DFT results

formula, space group, functional, result, measured
FeCr2Se4, C2/m, r2SCAN shifted to the HSE06 gap, RI (long-wavelength limit) 3.47; optical dielectric constant 12.0; refractive index n (λ = 589 nm) 4.49; birefringence Δn at long wavelengths 0.203; photon energy at which the direct absorption coefficient reaches 1 μm⁻¹ 1.53 eV, -
PdRhF6, P21/c, r2SCAN shifted to the HSE06 gap, RI (long-wavelength limit) 2.58; optical dielectric constant 6.66; refractive index n (λ = 589 nm) 3.24; birefringence Δn at long wavelengths 0.588; birefringence Δn at 589 nm 1.652; photon energy at which the direct absorption coefficient reaches 1 μm⁻¹ 1.69 eV, -
CdF6K2Zn, Fm-3m, r2SCAN shifted to the HSE06 gap, RI (long-wavelength limit) 1.47; optical dielectric constant 2.16; refractive index n (λ = 589 nm) 1.48; Abbe number (νd) 82; photon energy at which the direct absorption coefficient reaches 1 μm⁻¹ 7.44 eV; computed absorption onset relative to the band gap 1.84 eV, -
CuO8Tc2Tl, C2/m, r2SCAN shifted to the HSE06 gap, RI (long-wavelength limit) 2.55; optical dielectric constant 6.53; refractive index n (λ = 589 nm) 3.39; birefringence Δn at long wavelengths 0.325; birefringence Δn at 589 nm 0.984; photon energy at which the direct absorption coefficient reaches 1 μm⁻¹ 1.43 eV, -
Ba2O10W3, C2/m, r2SCAN+U shifted to the HSE06 gap, RI (long-wavelength limit) 2.42; optical dielectric constant 5.84; refractive index n (λ = 589 nm) 2.41; birefringence Δn at long wavelengths 0.219; birefringence Δn at 589 nm 0.253; photon energy at which the direct absorption coefficient reaches 1 μm⁻¹ 1.10 eV, -
BiIn2S6Sc, P21/m, r2SCAN shifted to the HSE06 gap with spin–orbit coupling, RI (long-wavelength limit) 2.74; optical dielectric constant 7.49; refractive index n (λ = 589 nm) 3.08; birefringence Δn at long wavelengths 0.152; birefringence Δn at 589 nm 0.228; photon energy at which the direct absorption coefficient reaches 1 μm⁻¹ 2.41 eV, -
ClGaHgSe, P3m1, r2SCAN+rVV10 shifted to the HSE06 gap, RI (long-wavelength limit) 2.43; optical dielectric constant 5.93; refractive index n (λ = 589 nm) 2.71; birefringence Δn at long wavelengths 0.114; birefringence Δn at 589 nm 0.179; photon energy at which the direct absorption coefficient reaches 1 μm⁻¹ 2.43 eV, -
RbCmCl4, P-1, r2SCAN+rVV10 shifted to the HSE06 gap, RI (long-wavelength limit) 1.73; optical dielectric constant 2.99; refractive index n (λ = 589 nm) 1.75; birefringence Δn at long wavelengths 0.034; birefringence Δn at 589 nm 0.036; Abbe number (νd) 49, -
Fe3Li4Mn3O16Sb2, P1, r2SCAN+U shifted to the HSE06 gap, RI (long-wavelength limit) 2.08; optical dielectric constant 4.31; refractive index n (λ = 589 nm) 2.19; birefringence Δn at long wavelengths 0.072; birefringence Δn at 589 nm 0.083; photon energy at which the direct absorption coefficient reaches 1 μm⁻¹ 2.50 eV, -
NaCl-type MnTe, -, r2SCAN+rVV10 shifted to the HSE06 gap, RI (long-wavelength limit) 3.37; optical dielectric constant 11.4; refractive index n (λ = 589 nm) 4.32; photon energy at which the direct absorption coefficient reaches 1 μm⁻¹ 1.90 eV; computed absorption onset relative to the band gap 0.97 eV; photon energy at which the direct absorption coefficient reaches 10 μm⁻¹ 2.16 eV, "MnTe (P63/mmc): refractive index 3.26 (at 589 nm); MnTe (hexagonal, P63/mmc): electronic permittivity 11.5 (single crystal, 300 K, unpolarised light, Kramers-Kronig of IR reflectance)"
NpO8PuSc2, Cmmm, r2SCAN shifted to the HSE06 gap, RI (long-wavelength limit) 2.21; optical dielectric constant 4.88; refractive index n (λ = 589 nm) 2.32; birefringence Δn at long wavelengths 0.316; birefringence Δn at 589 nm 0.434; photon energy at which the direct absorption coefficient reaches 1 μm⁻¹ 2.93 eV, -
Br4CsRe, Pbca, r2SCAN+rVV10 shifted to the HSE06 gap, RI (long-wavelength limit) 2.05; optical dielectric constant 4.21; refractive index n (λ = 589 nm) 2.18; birefringence Δn at long wavelengths 0.011; birefringence Δn at 589 nm 0.013; photon energy at which the direct absorption coefficient reaches 1 μm⁻¹ 2.55 eV, -